Calculated properties

(0001)-oriented trigonal ScMgPd2Ga2 surface in P-3m1, terminated by PdGa over Sc by r²SCAN => work function 4.5 eV
monoclinic SrMn3(P2O7)2 in P2_1/c by r²SCAN+U => bulk over shear modulus 2.04, longitudinal sound speed 6.31 km/s, transverse sound speed 3.43 km/s, mean sound speed 3.83 km/s, Debye temperature 494 K, minimum lattice thermal conductivity 1.4 W/(m K)
NaCoC in Cmce by r²SCAN => volume 14 Å³ per atom
tetragonal NbVIr2 in P4/mmm by r²SCAN (remark: With all its spins parallel, the crystal lies 9.3 meV per spin above this order in r2SCAN, which is far more than in the model. So its spins don't follow the model, and none of these values can be relied on) => mean spins with what they induce (V) 0.89 μB